Zr₂PtAl₃ (P6₃/mmc) by DFT (r2SCAN) -> volume of the unit cell 206.3 Å³, number of formula units Z 2
LiTl₂TiCl₆ (R3̄) by MACE-MPA-0 (machine-learned potential) -> unit cell volume (hexagonal axes, 30 atoms) 746.3 Å³
Rb₂AlF₅ (rubidium pentafluoroaluminate) (P4/mmm) by DFT (PBE) -> volume of the conventional unit cell 153.1 Å³, number of atoms in the cell 8, volume per atom 19.14 Å³
In₃S₄ (I4̄3d) by DFT (r2SCAN) -> volume of the unit cell (28 atoms) 623.8 Å³
SrO2 (Cmcm) by DFT (PBEsol) -> unit cell volume 205.6 Å³, number of atoms in the cell 12, volume per atom 17.13 Å³
Zr₆RuSb₂ (I4/mmm) by DFT (r2SCAN) -> cell volume (18 atoms) 410.2 Å³, volume per atom 22.79 Å³
WNi8 (I4/mmm) by DFT (PBEsol) -> cell volume V (18 atoms) 195.4 Å³
SrZn₂Si₂ (Imm2) by DFT (PBE) -> unit cell volume 195.8 Å³, number of formula units Z 2